Computed values

| crystal | symmetry | case | theory | remark | result |
|---|---|---|---|---|---|
| BaSrMgSi₂O₇ | P2₁ | free holes | HSE06+SOC | The holes are so heavy that they may hop rather than move in bands, which the calculation assumes | Seebeck coefficient at 600 K and a carrier concentration of 1e+18 cm⁻³ 818 μV/K; Seebeck coefficient at 600 K and a carrier concentration of 1e+19 cm⁻³ 619 μV/K; Seebeck coefficient at 600 K and a carrier concentration of 1e+20 cm⁻³ 421 μV/K; Seebeck coefficient at 600 K and a carrier concentration of 1e+21 cm⁻³ 222 μV/K |
| amorphous Fe70P17C7B6 | - | - | DFT-r2SCAN | a learned potential made the glass | harmonic vibrational heat capacity per unit mass at 500 K 0.514 J/g·K; harmonic vibrational heat capacity per unit mass at 600 K 0.523 J/g·K |